Within r2SCAN+rVV10, EuGdSe2 in R-3m is found to have a net magnetization of 0.020 T and a P(EF) of -11 %.
Ag2BeGeSe4 in I-4 was studied in r2SCAN+rVV10, where its formation energy per atom equals -0.40 eV per atom.
Within DFT-LDA, Hf2TiAl in Fm-3m is found to have a N(E) within ~0.2 eV of EF of 1.374 states/eV per atom, an avg. Fermi velocity vF of 2.157 10⁵ m/s, a spin polarisation near the Fermi level of 16.48 % and a largest local magnetic moment (spin contribution) of 0.563 μ_B.
Tm substituting for Ag in Ag2GaAlTe4 in I-4 (at (0, 0, 0), Wyckoff 2a) was studied in r2SCAN+rVV10 with HSE06 band edges (remark: further charges may be stable), where its zero-phonon line for hole capture in charge state +1 equals 1.16 eV, its lattice relaxation energy for hole capture by the +1 charge state equals 0.16 eV, its mean energy of the phonons coupled to hole capture by a centre of charge +1 equals 19 meV, its lower bound on the Huang–Rhys factor S for hole capture in charge state +1 equals 8.8, its classical hole capture barrier (q = +1) equals 1.51 eV and its peak emission energy Eem for hole capture at charge +1 (if radiative) equals 0.99 eV.
Within r2SCAN+rVV10, against HSE06's band edges, C substituting for Se in ordered Hg0.25Zn0.75Se in Pmn21 is found to have a donor depth below Ec of 1.40 eV, an acceptor charge transition level referenced to the VBM of 0.29 eV and a deepest defect transition level, from the nearer of the VBM and CBM of 0.64 eV.
Interstitial H in Ba2P2Se6 in P21/c was studied in HSE06 hybrid DFT (remark: further charges may be stable), where its (−/+) thermodynamic transition level above the valence band edge equals 1.67 eV and its (−/+) thermodynamic transition level below the conduction band edge equals 1.46 eV.
Gd-155 Moessbauer spectrometry of GdNi2Sn2 in P4/nmm was studied in r2SCAN meta-GGA, where its δ(Gd) relative to the SmPd3 source equals 0.62 mm/s, its eQV_zz(Gd) equals 1.58 mm/s, its zz component of the Gd electric-field-gradient tensor in its principal axis system equals 3.58 ×10²¹ V/m² and its η of the EFG at Gd equals 0.05.
Within r2SCAN+rVV10, a (211) slab of SrCa3Al2Ge2O12 in P-4m2 is found to have an E_surf of 1.26 J/m².
Within r2SCAN meta-GGA, Sr2Rh12P7 in P-3 is found to have a volume-normalized absorption cross section of a small nanosphere in water (400–700 nm) of 14 μm²/μm³ and a volume-normalized absorption cross section of a small nanosphere in water (700–1350 nm) of 4.5 μm²/μm³.
A random substitutional alloy of Mo0.875Cr0.125Te2 in P63/mmc was studied in r2SCAN+rVV10, where its formation energy per atom equals -0.28 eV per atom.
Within r2SCAN meta-GGA, TaV3C in Pnma is found to have a zz component of the Ta electric-field-gradient tensor in its principal axis system of -5.75 ×10²¹ V/m², a η of the EFG at Ta of 0.76, a size of the Ta NMR quadrupolar coupling CQ of 441 MHz, a highest ν_NQR(Ta) of 88.6 MHz, a zz component of the C electric-field-gradient tensor in its principal axis system of 0.41 ×10²¹ V/m² and a η of the EFG at C of 0.06.
Within r2SCAN+rVV10 with HSE06 band edges, the Ca2ZnN2(001)/Sr2GeSe4(100) heterojunction is found to have a valence-band edge of the film above that of the substrate of 2.02 eV and a conduction-band edge of the film above that of the substrate of 0.98 eV.